monoclinic Ag<sub>2</sub>CoLa<sub>6</sub> (P2<sub>1</sub>/c) was studied in r2SCAN, where its N(E<sub>F</sub>) equals 0.94 per eV per atom.
Y3Pd4In7 (C2/m) was studied in r2SCAN, where its N(E<sub>F</sub>) equals 0.43 per eV per atom.
In3GaSn (P21/m) was studied in r2SCAN, where its N(E<sub>F</sub>) equals 0.38 per eV per atom.
Within r2SCAN, orthorhombic Al<sub>2</sub>Pd<sub>8</sub>Ge (Immm) is found to have a N(E<sub>F</sub>) of 0.36 per eV per atom.
Within r2SCAN, hexagonal Zn<sub>6</sub>Mg<sub>2</sub>Sc (P6/mmm) is found to have a N(E<sub>F</sub>) of 0.48 per eV per atom.
Within r2SCAN, orthorhombic Zn<sub>6</sub>MgCa<sub>5</sub> (Immm) is found to have a N(E<sub>F</sub>) of 0.60 per eV per atom.
ScNbGe (I4/mmm) was studied in r2SCAN, where its N(E<sub>F</sub>) equals 0.74 per eV per atom.
Within r2SCAN, Sr5Al5Bi (P-6m2) is found to have a N(E<sub>F</sub>) of 0.093 per eV per atom.